{"compound": "Ni3S2", "space_group": "R32", "method": "DFT-r2SCAN", "electrons per atom (filled shells, Ni 3d)": 8.8, "band centre from the Fermi level (filled shells, Ni 3d) [eV]": -2.17, "electrons per atom (filled shells, S 3p)": 4.6, "band centre from the Fermi level (filled shells, S 3p) [eV]": -5.77}
{"compound": "Nb2GaC(0001) [P6_3/mmc] on top of LaRhO3(110) [Pnma]", "method": "r2SCAN+rVV10", "remark": "this method failed a lab check: work of separation", "work of separation [J/m²]": 4.39}
{"compound": "Zr2TiN4", "space_group": "P2_1/m", "method": "DFT-r2SCAN", "volume [Å³ per atom]": 11.3}
{"compound": "MnGeSe3", "space_group": "R-3", "method": "r2SCAN+rVV10", "shear modulus [GPa]": 14.4, "Young's modulus [GPa]": 38.2, "Poisson ratio": 0.33, "density [g/cm³]": 5.32, "hydrostatic bulk modulus [GPa]": 30.8, "universal anisotropy index": 4.9}
{"compound": "Ca2Nb2O7(110) [Fd-3m] on top of CuGaS2(110) [I-42d]", "method": "r2SCAN+rVV10", "work of separation [J/m²]": 0.70, "shortest distance across [Å]": 1.89, "interface dipole [eV]": -1.01}
{"compound": "Mg4IrRhGe2", "space_group": "P-6m2", "method": "DFT-HSE06", "formation energy [eV per atom]": -0.58}
{"compound": "CuBi3", "space_group": "P-1", "method": "r2SCAN+rVV10", "volume [Å³ per atom]": 29.2}
{"compound": "LaPdZnSi2", "space_group": "I-4m2", "system": "on the lattice of LaPdZnGe2", "method": "DFT-PBEsol", "lowest optical phonon at the zone centre (negative if imaginary) [cm⁻¹]": 79.53}
{"compound": "BaSn2Sb2", "space_group": "R-3m", "system": "(01-12) surface, ending in Sn over Sb", "method": "r2SCAN+rVV10", "outer atoms move out from slab middle (Sn) [Å]": -0.55}
{"compound": "Ti3Ni4Al", "space_group": "P4/mmm", "method": "DFT-r2SCAN", "plasma frequency [eV]": 4.18, "rms Fermi velocity [×10⁵ m/s]": 2.93, "resistivity times mean free path [×10⁻¹⁶ Ω m²]": 8.64, "lowest plasma frequency [eV]": 3.96, "highest plasma frequency [eV]": 4.59, "resistivity times mean free path along best axis [×10⁻¹⁶ Ω m²]": 7.36}
{"compound": "Ag2ZnIn2S5", "space_group": "Cm", "system": "interstitial H, in the growth that favours it most", "method": "r2SCAN with HSE06 band edges", "formation energy with Fermi level at valence band top (charge +1) [eV]": 0.32, "formation energy with Fermi level at valence band top (charge 0) [eV]": 1.54, "formation energy with Fermi level at valence band top (charge -1) [eV]": 2.87}
{"compound": "TlY(SeO4)2", "space_group": "P-3m1", "method": "DFT-HSE06", "calculated band gap [eV]": 5.66}
{"compound": "CaSnV2O8", "space_group": "C2/m", "method": "r2SCAN shifted to the HSE06 gap", "refractive index at long wavelengths": 1.93, "electronic permittivity": 3.73, "refractive index at 589 nm": 1.98, "birefringence at long wavelengths": 0.089, "birefringence at 589 nm": 0.091, "Abbe number": 28}
{"compound": "Zr4AuSnC2", "space_group": "P-6m2", "method": "DFT-r2SCAN", "interband ε2 (0.5 eV)": 53, "interband ε2 (0.75 eV)": 31, "interband ε2 (1 eV)": 39, "interband ε2 (1.25 eV)": 26, "interband ε2 (1.5 eV)": 16, "interband ε2 (2 eV)": 16}
{"compound": "Na2LiRhCl6", "space_group": "R3", "system": "+0.8% uniaxial strain along [0001]", "method": "DFT-PBEsol", "lowest optical phonon at the zone centre (negative if imaginary) [cm⁻¹]": 58.72, "mean electronic relative permittivity": 3.106, "long-wavelength refractive index (mean over directions)": 1.762, "birefringence (extraordinary less ordinary index)": -0.152}
{"compound": "C22H4F10N4O2", "space_group": "P-1", "method": "r2SCAN+rVV10", "hole mass (at 20° from [111]) [m_e]": 0.68, "hole mass (at 9° from [11−1]) [m_e]": 3.4, "hole mass (at 7° from [1−10]) [m_e]": 41}